DFT (r2SCAN) predicts that V2CrRu3 (#65) has a ΔE_hull of 48 meV per atom, a cohesive energy of the solid of 5.49 eV atom⁻¹, a DOS(EF) of 0.83 per eV per atom, a band value of the electronic specific heat coefficient of 11.76 mJ/(mol K²) and a calculated density of 9.43 g/cm^3.

r2SCAN, harmonic, at constant volume predicts that Sr3TeO4Br2 (#38) has a harmonic vibrational heat capacity at 298 K calculated with r2SCAN of 216 J/(mol K).

DFT (r2SCAN) predicts that SrCoGe3 (#107) has a ΔE_hull of 36 meV per atom, a cohesive energy of the solid of 3.98 eV atom⁻¹, a DOS(EF) of 0.38 per eV per atom, a band value of the electronic specific heat coefficient of 4.50 mJ/(mol K²) and a calculated density of 6.45 g/cm^3.

r2SCAN+rVV10 predicts that Ca2SbAs2 (#127) has a ΔE_hull of 104 meV per atom, a cohesive energy of the solid of 3.60 eV atom⁻¹, a DOS(EF) of 0.27 per eV per atom, a band value of the electronic specific heat coefficient of 3.25 mJ/(mol K²), a calculated density of 4.76 g/cm^3 and an E_form (SOC) of -0.929 eV atom⁻¹.

DFT (r2SCAN) gives CaCo2Zn (R3m) a ΔE_hull of 110 meV per atom, a cohesive energy of the solid of 3.27 eV atom⁻¹, a DOS(EF) of 0.47 per eV per atom, a band value of the electronic specific heat coefficient of 4.44 mJ/(mol K²) and a calculated density of 5.16 g/cm^3.

DFT (r2SCAN) gives BaAg3In2 (#63) a ΔE_hull of 49 meV per atom, a cohesive energy of the solid of 2.85 eV atom⁻¹, a DOS(EF) of 0.51 per eV per atom, a band value of the electronic specific heat coefficient of 7.26 mJ/(mol K²) and a calculated density of 7.47 g/cm^3.

PBEsol+DMFT predicts that V2CrMoPt8 (Fmmm) (remark: not the ground state) has a Sommerfeld constant of 47.16 mJ/(mol K²).

PBEsol+DMFT gives VMoN (#157) a Sommerfeld constant of 6.903 mJ/(mol K²).

DFT (r2SCAN) predicts that ordered Ba0.5Ca1.5Ge (#26) has an entropy of lattice vibrations at 50 K of 17.7 J/(mol K), an entropy of lattice vibrations at 100 K of 48.6 J/(mol K), an entropy of lattice vibrations at 200 K of 93.0 J/(mol K), an entropy of lattice vibrations at 298 K of 121.2 J/(mol K), an entropy of lattice vibrations at 600 K of 172.5 J/(mol K) and an entropy of lattice vibrations at 1000 K of 210.6 J/(mol K).

DFT (r2SCAN) gives SrPtAuGa2 (#129) a ΔE_hull of 0.0 meV per atom, a cohesive energy of the solid of 4.12 eV atom⁻¹, a DOS(EF) of 0.44 per eV per atom, a band value of the electronic specific heat coefficient of 5.25 mJ/(mol K²), a calculated density of 9.98 g/cm^3 and an E_form (SOC) of -0.796 eV atom⁻¹.

DFT (r2SCAN) gives ZrFeZn (Imma) a ΔE_hull of 106 meV per atom, a cohesive energy of the solid of 4.12 eV atom⁻¹, a DOS(EF) of 0.70 per eV per atom, a band value of the electronic specific heat coefficient of 4.92 mJ/(mol K²) and a calculated density of 7.43 g/cm^3.

DFT (r2SCAN) predicts that PdTiS2 (#166) has a ΔE_hull of 103 meV per atom, a cohesive energy of the solid of 4.73 eV atom⁻¹, a DOS(EF) of 0.49 per eV per atom, a band value of the electronic specific heat coefficient of 4.64 mJ/(mol K²) and a calculated density of 4.95 g/cm^3.